Computed values

ScGaF6 in Fm-3m was studied in DFT-HSE06, where its conventional cell volume (Z = 4) equals 475.3 Å³. Within DFT-PBEsol, Sc₃GaO in C2/c, monoclinic is found to have a conventional cell volume (20 atoms) of 347.5 Å³. LaInSb in I4₁md, tetragonal was studied in PET-OMat-S (machine-learned potential), where its cell volume (12 atoms) equals 379.0 Å³ and its volume per atom equals 31.58 Å³. La₂Cu₃Zn₅ in Ibam, orthorhombic was studied in DFT-r2SCAN, where its volume of the unit cell equals 728.0 Å³, its number of atoms in the cell equals 40 and its volume per atom equals 18.20 Å³. Within DFT-r2SCAN, Y₄AuGa₁₂ in Im3̄m, cubic is found to have a unit cell volume (34 atoms) of 641.6 Å³ and a volume per atom of 18.87 Å³. Y3Ni4P4 in Immm was studied in DFT-r2SCAN, where its unit cell volume (Z = 2) equals 330.7 Å³ and its volume per atom equals 15.03 Å³. Within optB86b-vdW, ScCo₂In in Fm3̄m, cubic is found to have a unit-cell volume of 232.9 Å³, a number of formula units Z of 4 and a volume per atom of 14.55 Å³. Si₂P₂O in Cmc2₁, orthorhombic was studied in DFT-PBE, where its volume of the conventional unit cell equals 379.1 Å³ and its number of formula units Z equals 4.